Computed values

With DFT (r2SCAN), we obtain for MgZnO2 [#122] a cell volume (16 atoms) of 188.9 Å³ and a volume per atom of 11.81 Å³.

Calculations on HfZrTi2O8 [C222] with MACE-MPA-0 (machine-learned potential) yield a unit-cell volume (24 atoms) of 317.1 Å³ and a volume per atom of 13.21 Å³.

Calculations on Ba2MoO5 [#33] with DFT (r2SCAN) yield a unit cell volume of 495.4 Å³, a number of formula units Z of 4 and a volume per atom of 15.48 Å³.

Calculations on Au2Cu2SnSb [#107] with DFT (PBEsol) yield a cell volume of 216.3 Å³ and a number of atoms in the cell of 12.